rutile OsO<sub>2</sub>
functional: vdW-DF-cx
net moment: 0.00 μB per atom

CrF<sub>5</sub> (Pbcm, orthorhombic)
functional: r²SCAN+U+rVV10
net moment: 0.00 μB per atom

FeZn2 (Cmcm)
functional: r²SCAN
net moment: 0.85 μB per atom

PbHfF<sub>8</sub> (I-4m2, tetragonal)
functional: r²SCAN
net moment: 0.00 μB per atom

Zr<sub>3</sub>Cu<sub>4</sub>Si<sub>2</sub> (P-62m, hexagonal)
functional: r²SCAN
net moment: 0.00 μB per atom

TiPt<sub>5</sub>Zn<sub>4</sub> (P4/mmm, tetragonal)
functional: r²SCAN
net moment: 0.00 μB per atom

Li<sub>4</sub>BiInO<sub>6</sub> (P2/c, monoclinic)
functional: r²SCAN
net moment: 0.00 μB per atom

Tl<sub>3</sub>CuZn<sub>2</sub>F<sub>9</sub> (C2/m, monoclinic)
functional: r²SCAN
net moment: 0.07 μB per atom